Simulation summary

We ran r2SCAN+rVV10 with HSE06 band edges on the S$_{O}$ defect in alpha-V$_2$O$_5$ (space group Pmmn) (site multiplicity 4, Wyckoff letter e, coordinates 0.25 0.1 0.49) (remark: further charges may be stable) and found that its transition level above valence band (+4/+3) is 1.76 eV, its transition level below conduction band (+4/+3) is 1.50 eV, its transition level above valence band (+3/0) is 2.14 eV and its transition level below conduction band (+3/0) is 1.12 eV.
We ran r2SCAN+rVV10 on CuInSiSe$_4$ (space group I-4) (T = 300 K) and found that its lattice thermal conductivity within one 100 nm grain (a) is 2.1 W/(m K), its lattice thermal conductivity within one 100 nm grain (b) is 2.1 W/(m K) and its lattice thermal conductivity within one 100 nm grain (c) is 3.1 W/(m K).
When SrB$_{12}$H$_{12}$ (space group P31c) is calculated with DFT (r2SCAN), the nearest neighbours (B–H) is 1.19 Å and the nearest neighbours (Sr–H) is 2.57 Å.
When Mg$_6$Sn$_2$Ge (magnesium tin germanide) (space group Immm) is calculated with DFT (r2SCAN), the bulk modulus is 49 GPa.
We ran r2SCAN+rVV10 on a-Si$_{0.75}$Zr$_{0.25}$ON$_{0.667}$ (remark: a learned potential made the glass; this method failed its lab check; its conductivities tend to be low) and found that its Allen-Feldman thermal conductivity (600 K) is 1.10 W/(m K).
We ran r2SCAN+rVV10 on NaAg$_2$SbBr$_8$ (space group P2/m) and found that its band centre from the Fermi level (filled shells, Br 4p) is -2.27 eV.
When vanadium replacing Ga in BaGaAlTe$_4$ (barium gallium aluminum telluride) (space group P4/nbm) (under the most favorable growth conditions for the defect) is calculated with r2SCAN+rVV10 with HSE06 band edges, the formation energy with Fermi level in mid gap is 0.74 eV.
We ran DFT (r2SCAN) on BaDy2O4 (space group Pnma) and found that its mean Bader basin volume (Ba) is 22.2 Å³, its mean Bader basin volume (Dy) is 13.6 Å³ and its mean Bader basin volume (O) is 14.8 Å³.
We ran DFT (r2SCAN) on LiCoAs (space group P4/nmm) and found that its colour CIELAB (L*) is 72, its colour CIELAB (a*) is 0.00, its colour CIELAB (b*) is 5 and its colour CIELAB (C*) is 5.
When GaHf$_3$N$_2$ (gallium hafnium nitride) (space group P6$_3$/mmc) is calculated with DFT (r2SCAN), the quadrupole coupling size (N) is 0.129 MHz and the highest NQR line (N) is 0.097 MHz.
We ran DFT (r2SCAN) on Ti$_2$Bi intermetallic (space group I4/mmm) (remark: without LO-TO splitting) and found that its highest zone-center phonon frequency is 264 cm⁻¹.
We ran r2SCAN+U on FeAsO$_4$ (space group Pbcn) (temperature: 300) and found that its share of the heat-carrying phonons' scattering that is by four-phonon collisions at 300 K by the Boltzmann equation in r2SCAN+U is 2.6 % and its free path beyond which half of the heat is carried at 300 K by the Boltzmann equation in r2SCAN+U is 55.6 nm.
When ordered Sn$_{0.5}$Ge$_{0.5}$Te (space group R3m) is calculated with r2SCAN+rVV10, the field gradient Vzz (Sn) is -6.50 ×10²¹ V/m², the field gradient's asymmetry (Sn) is 0.00, the field gradient Vzz (Ge) is -1.88 ×10²¹ V/m², the field gradient's asymmetry (Ge) is 0.00, the quadrupole coupling size (Ge) is 8.92 MHz and the highest NQR line (Ge) is 1.49 MHz.
We ran SevenNet-0 (machine-learned potential) on Co$_2$IrZn intermetallic (space group P4/mmm) and found that its elastic constant C44 is 72.06 GPa, its Poisson's ratio (Hill average) is 0.402, its longitudinal speed of sound in a polycrystal is 4.079 km/s, its transverse speed of sound in a polycrystal is 1.653 km/s and its elastic Debye temperature is 240.7 K.
When Pb$_3$SnSe$_2$Te$_2$ (space group Cm) is calculated with DFT (r2SCAN), the lattice constant a is 14.88 Å, the lattice constant b is 4.465 Å, the lattice constant c is 7.744 Å, the density is 7.548 g/cm³, the mean distance to the nearest neighbour is 3.026 Å and the β of the conventional cell is 99.36 °.
When Ag2TeSe2S (space group Cc) is calculated with r2SCAN+rVV10, the bulk modulus is 20 GPa.
When BaSr$_2$Zn$_2$Si$_2$ (barium strontium zinc silicide) (space group R-3m) is calculated with r2SCAN+rVV10, the plasma frequency is 1.82 eV, the rms Fermi velocity is 3.59 ×10⁵ m/s, the resistivity times mean free path is 55.5 ×10⁻¹⁶ Ω m², the lowest plasma frequency is 1.54 eV, the highest plasma frequency is 1.94 eV and the resistivity times mean free path along best axis is 48.5 ×10⁻¹⁶ Ω m².
When a (11-20) slab of CuFeSb (copper iron antimonide) (space group R3m) (slab thickness = 4.1 Å) is calculated with PBEsol+DMFT, the largest lasting moment of a d shell in the paramagnet is 2.871 μB and the largest instantaneous moment of a d shell is 2.958 μB.
When Fe$_7$Ni intermetallic (space group P2/m) is calculated with EAM (force field) (remark: without LO-TO splitting), the highest zone-center phonon frequency is 316 cm⁻¹.
We ran DFT (r2SCAN) on Cu$_4$HfSe$_4$ (copper hafnium selenide) (space group I-42m) (T = 300 K) and found that its lattice thermal conductivity within one 100 nm grain (a) is 1.5 W/(m K), its lattice thermal conductivity within one 100 nm grain (b) is 1.5 W/(m K) and its lattice thermal conductivity within one 100 nm grain (c) is 1.1 W/(m K).
When Li6YLuSb4 (space group C2/m) is calculated with DFT (r2SCAN) (remark: without LO-TO splitting), the highest zone-center phonon frequency is 412 cm⁻¹.
When SrAs$_2$O$_6$ (space group P-31m) is calculated with hybrid DFT (HSE06), the theoretical least direct gap is 5.87 eV.
When orthorhombic Bi2Se3 (space group Pnma) (+0.75% biaxial strain in the (001) plane) is calculated with DFT (r2SCAN), the mean electron effective mass is 0.31 electron masses. Experimentally, unstrained Bi2Se3 (R-3m) has an electron mass of 0.16 m_e (density-of-states, from transport, extrapolated to band edge).
We ran r2SCAN+rVV10 on ordered TlI$_{0.4}$Br$_{0.6}$ (space group C2/m) and found that its nearest neighbours (Tl–Br) is 3.17 Å and its nearest neighbours (Tl–I) is 3.50 Å.
We ran DFT (r2SCAN) on LiCe$_3$Pa$_3$S$_8$ (lithium cerium protactinium sulfide) (space group R-3m) and found that its states at the Fermi level is 0.36 per eV per atom.
When Mg$_{Ga}$–Ga$_{i}$ in β-Ga$_2$O$_3$ (space group C2/m) is calculated with hybrid DFT (HSE06), the binding energy (positive if they attract) (Mg_Ga(-1) + Ga_i(+3) → Mg_Ga–Ga_i(+2)) is 1.66 eV and the binding energy (positive if they attract) (Mg_Ga(-1) + Ga_i(+1) → Mg_Ga–Ga_i(0)) is 0.47 eV.
We ran DFT (r2SCAN) on Li$_2$BaY$_4$Te$_6$ (lithium barium yttrium telluride) (space group R3m) and found that its ratio of the second-greatest to the greatest of the three principal plasma energies is 1, its share of sunlight that a flat surface absorbs is 58 %, its transmittance of daylight through a film 10 nm thick is 83 %, its plasmonic quality −ε1/ε2 at 633 nm is 0.00, its reflectance at 633 nm is 17 % and its contrast of the reflectance between polarisations at 633 nm is 13 points.
We ran r2SCAN+rVV10 on Tl$_3$Bi$_3$NpS$_8$ (thallium bismuth neptunium sulfide) (space group R-3m) and found that its sizes of spin moments (with spin-orbit coupling, Np) is 2.80 μB.
We ran r2SCAN+U on langasite-type Sr$_3$Fe$_3$NbSi$_2$O$_{14}$ (T = 300 K) and found that its lattice thermal conductivity within one 100 nm grain (a) is 1.1 W/(m K), its lattice thermal conductivity within one 100 nm grain (b) is 1.1 W/(m K) and its lattice thermal conductivity within one 100 nm grain (c) is 1.6 W/(m K).
When the N$_{Te}$ defect in ordered CdTe$_{0.875}$Se$_{0.125}$ (space group F-43m) (Wyck. 4a, frac. coords. 0 0 0) is calculated with hybrid DFT (HSE06), the transition level above valence band (0/-1) is 0.08 eV and the transition level below conduction band (0/-1) is 1.32 eV.
We ran Boltzmann equation in r2SCAN on Sc$_2$Ti$_2$O$_7$ (scandium titanium oxide) (space group C2/m) and found that its share of the lattice thermal conductivity that is tunnelling between modes at 300 K by the Boltzmann equation in r2SCAN is 8.07 %, its ratio of the best direction's lattice thermal conductivity to the worst's at 300 K by the Boltzmann equation in r2SCAN is 1.21, its lattice thermal conductivity in its worst direction at 300 K by the Boltzmann equation in r2SCAN is 6.42 W/(m K), its mean width of the phonons, as a share of their frequency, in r2SCAN at 300 K is 2.9 % and its mean lattice thermal conductivity at 300 K by the Boltzmann equation in r2SCAN is 6.93 W/(m K).
When the XPS O 1s signal of II-Ni$_4$Nb$_2$O$_9$ is calculated with r2SCAN+U, the binding energy from the valence band top is 528.66 eV.